| compound | space group | functional | remark | result |
|---|---|---|---|---|
| Li2DyYS4 | P2/m | r2SCAN shifted to the HSE06 gap | 4f levels left out | direct-transition absorption onset at α = 1 × 10⁴ cm⁻¹ 3.86 eV; calculated excess of the optical onset over the energy gap 0.99 eV; direct-transition absorption onset at α = 10 × 10⁴ cm⁻¹ 3.92 eV; direct absorption coefficient at 589 nm 0.00 per μm; ideal solar cell efficiency η (thickness L = 0.5 μm, direct absorption) 0.1 % |
| ZnAg₂SiO₄ | Pc, monoclinic | r²SCAN | - | ρ 5.96 g/cm3; signed distance to the hull of all other phases (positive above) 15 meV atom⁻¹; crystal binding energy relative to isolated atoms 4.49 eV/atom |
| Au₂CuLa₃ | Cmmm, orthorhombic | r²SCAN | - | Im ε_inter at ħω = 3 eV 6.5; Im ε_inter at ħω = 5 eV 12 |
| CoCaOS | P6₃mc, hexagonal | r²SCAN | - | B/G ratio 2.09; longitudinal acoustic velocity 5.90 km s⁻¹; S-wave velocity V_S 3.19 km s⁻¹; average sound speed v_avg 3.56 km s⁻¹; T_D 415 K; glass limit of κ_lat 1.0 W/m-K |